Computed values

Calculations on the (110) surface of BaNb$_{8}$O$_{14}$ in Pbam (Ba$_{2}$O$_{2}$ termination above Nb, from the bulk band edges) with r²SCAN yield a surface ionization energy of 2.9 eV.
Calculations on the (001) surface of TiSn$_{3}$O$_{8}$ in Immm (2 O termination above TiSn$_{3}$O$_{4}$, from the bulk band edges) with r²SCAN yield a surface ionization energy of 7.7 eV.
With r²SCAN, we obtain for the (001) surface of BaDy2PdO5 in P4/mbm (ending in half a plane of O over Dy2O, from the bulk band edges) (remark: 4f levels left out) a surface ionization energy of 6.2 eV.
With r2SCAN+rVV10, we obtain for the (0001) surface of Er$_{3}$O$_{3}$SeCl in R$\bar{3}$m (remark: 4f levels left out) a surface ionization energy of 6.4 eV.
With r²SCAN, we obtain for the (111) surface of K$_{3}$MoF$_{6}$ in Ia$\bar{3}$ a surface ionization energy of 3.4 eV.
Calculations on the (110) surface of Tl$_{4}$ZrTe$_{4}$ in C2/m (4.0 Å film) with r2SCAN+rVV10 yield a surface ionization energy of 4.4 eV.
With r²SCAN, we obtain for the (101) surface of HfTi$_{2}$Pd$_{4}$Sb$_{4}$ in I$\bar{4}$2m (Sb termination above Pd, from the bulk band edges) a surface ionization energy of 4.9 eV.
With HSE, we obtain for the (001) surface of La$_{2}$Mn$_{2}$O$_{3}$Se$_{2}$ in I4/mmm (a half layer of Se termination above La, from the bulk band edges) a surface ionization energy of 5.9 eV.
With r²SCAN, we obtain for the (110) surface of Tl$_{2}$CdSiTe$_{4}$ in I$\bar{4}$2m a surface ionization energy of 4.7 eV.
With HSE, we obtain for the (100) surface of LiGe$_{2}$N$_{3}$ in Cmc2$_{1}$ (N termination above Ge, from the bulk band edges) a surface ionization energy of 7.6 eV.
With HSE, we obtain for the (100) surface of Mg$_{3}$ZnTe$_{4}$ in P$\bar{4}$3m (a half layer of Mg termination above 2 Te, from the bulk band edges) a surface ionization energy of 7.2 eV.
With r2SCAN+U, we obtain for the (110) surface of Bi$_{2}$NiO$_{6}$ in P4$_{2}$/mnm a surface ionization energy of 7.0 eV.
Calculations on the (100) surface of GaAs in P4$_{2}$/mnm (10.4 Å film) with HSE yield a surface ionization energy of 5.5 eV. In the lab, GaAs (F-43m) shows a surface ionisation energy of 5.4 eV (single crystal, (100) face, 298 K, photoemission yield spectroscopy).
Calculations on the (010) surface of Er$_{6}$CoBr$_{10}$ in P$\bar{1}$ with r2SCAN+rVV10 (remark: 4f levels left out) yield a surface ionization energy of 4.1 eV.
Calculations on the (100) surface of alpha-V$_{2}$O$_{5}$ in Pmmn (3.5 Å film) with LDA yield a surface ionization energy of 8.0 eV.
Calculations on the (110) surface of Zr(C2O4)(OH)2 in C2/c (ending in O over CH, from the bulk band edges) with HSE yield a surface ionization energy of 7.1 eV.
Calculations on the (010) surface of Ca$_{7}$NbSi$_{4}$O$_{17}$F in Pc (a half layer of O termination above O, 2 O (out of 3 O), a half layer of O and Si, from the bulk band edges) with HSE yield a surface ionization energy of 9.0 eV.
With r²SCAN, we obtain for the (001) surface of YSnF$_{7}$ in P2$_{1}$ (F termination above 2 F, from the bulk band edges) a surface ionization energy of 10.9 eV.
Calculations on the (102) surface of MgGa$_{2}$SiN$_{4}$ in I$\bar{4}$2m (MgGa$_{2}$SiN$_{4}$ termination above MgGa$_{2}$SiN$_{4}$, from the bulk band edges) with r²SCAN yield a surface ionization energy of 6.1 eV.
With r2SCAN+rVV10, we obtain for the (10$\bar{1}$0) surface of CdS in P6$_{3}$mc (CdS termination above Cd$_{2}$S$_{2}$, from the bulk band edges) a surface ionization energy of 6.4 eV. In experiments on CdS (phase not stated), the surface ionisation energy is 7.26 eV (photothreshold).
Calculations on the (21-34) surface of Ba3WO6 in R-3 (ending in Ba over Ba2O6, from the bulk band edges) with r²SCAN yield a surface ionization energy of 4.3 eV.
With r²SCAN, we obtain for the (110) surface of InAlN$_{2}$ in I$\bar{4}$2d (N termination above InAl, from the bulk band edges) a surface ionization energy of 5.8 eV.
With r²SCAN, we obtain for the (011) surface of Na$_{2}$Se$_{2}$O$_{7}$ in Pnma a surface ionization energy of 7.8 eV.
Calculations on the (001) surface of ivsite (Na$_{3}$(HSO$_{4}$)(SO$_{4}$)) (O termination above Na (out of NaO), O (out of NaO) and SO, from the bulk band edges) with r²SCAN yield a surface ionization energy of 6.6 eV.
Calculations on the (11$\bar{2}$0) surface of BaSrTe$_{2}$ in R3m (7.0 Å film) with HISS yield a surface ionization energy of 4.7 eV.
Calculations on the (110) surface of BePo in F-43m with r2SCAN+rVV10 yield a surface ionization energy of 4.9 eV.
Calculations on the (110) surface of Fr$_{2}$TlRhF$_{6}$ in Fm$\bar{3}$m (13.1 Å film) with GGA-PBEsol yield a surface ionization energy of 4.6 eV.
With HSE, we obtain for the (001) surface of Ba$_{3}$Cu$_{2}$O$_{5}$ in Immm (BaO termination above CuO, from the bulk band edges) a surface ionization energy of 3.3 eV.
Calculations on the (001) surface of C$_{4}$H$_{14}$Br$_{4}$N$_{2}$Pb in P$\bar{1}$ (a half layer of Pb termination above 2 Br, 2 H, 2 H and 2 N, from the bulk band edges) with r2SCAN+rVV10 yield a surface ionization energy of 5.2 eV.
Calculations on the (110) surface of Al$_{2}$TiO$_{5}$ in Cmc2$_{1}$ (2 O termination above O, from the bulk band edges) with HSE yield a surface ionization energy of 8.1 eV.
With HSE, we obtain for the (001) surface of bandylite (Cu[B(OH)$_{4}$]Cl) (Cl termination above 4 H, from the bulk band edges) a surface ionization energy of 8.1 eV.
Calculations on the (011) surface of NaBaCr$_{2}$F$_{9}$ in P2$_{1}$/c with r2SCAN+U yield a surface ionization energy of 5.8 eV.